First-principles data

r2SCAN+D3(BJ) run on NbW3S2Se6 (P3m1, trigonal) finished: unit cell volume (Z = 1) = 241.8 Å³
r2SCAN+U run on Ac2FeAlO6 (actinium iron aluminum oxide) (R32, rhombohedral) finished: unit cell volume (hexagonal axes) = 724.8 Å³, number of atoms in the cell = 60
DFT (r2SCAN) run on MoZnAl2 intermetallic (I4/mmm, tetragonal) finished: unit cell volume (8 atoms) = 117.0 Å³, volume per atom = 14.63 Å³
PET-OMat-S+D3(BJ) (machine-learned potential) run on rutile SnO2 (P42/mnm) finished: unit cell volume = 74.52 Å³, number of atoms in the cell = 6
r2SCAN+D3(BJ) run on In4Ga2TeSe5 (Cm) finished: unit cell volume (Z = 2) = 692.1 Å³, volume per atom = 28.84 Å³
r2SCAN+rVV10 run on CoI2 (cobalt iodide) (I-42d, tetragonal) finished: unit cell volume = 420.1 Å³, number of atoms in the cell = 12, volume per atom = 35.01 Å³
PET-OMAD-S (machine-learned potential) run on SrHgAs (strontium mercury arsenide) (P-6m2, hexagonal) finished: unit cell volume (3 atoms) = 80.17 Å³
MACE-MPA-0 (machine-learned potential) run on YInCu2O2Se2 (P4mm) finished: unit cell volume = 134.9 Å³, number of atoms in the cell = 8
r2SCAN+rVV10 run on 2H-SnS2 (P-3m1, trigonal) finished: unit cell volume = 69.15 Å³, number of atoms in the cell = 3
DFT (r2SCAN) run on Ge2Sb2S2Te3 (Cm, monoclinic) finished: unit cell volume = 542.2 Å³, number of atoms in the cell = 18
DFT (r2SCAN) run on ZrTiAs (zirconium titanium arsenide) (I4/mmm, tetragonal) finished: unit cell volume (Z = 4) = 212.4 Å³
DFT (r2SCAN) run on CoPtRu2Si5 (cobalt platinum ruthenium silicide) (P3m1, trigonal) finished: unit cell volume (Z = 1) = 131.6 Å³, volume per atom = 14.62 Å³
DFT (PBEsol) run on MnAlTe (manganese aluminum telluride) (F-43m, cubic) (remark: not the ground state) finished: unit cell volume = 262.7 Å³, number of atoms in the cell = 12
DFT (r2SCAN) run on Si3O3N2 (Cc, monoclinic) finished: unit cell volume = 774.4 Å³, number of formula units Z = 8
hybrid DFT (HSE06) run on NbRu5 (P-62m) finished: unit cell volume = 83.52 Å³, number of formula units Z = 1
DFT (PBEsol) run on AgPtNiZn intermetallic (I-4m2, tetragonal) finished: unit cell volume = 110.3 Å³, number of formula units Z = 2, volume per atom = 13.79 Å³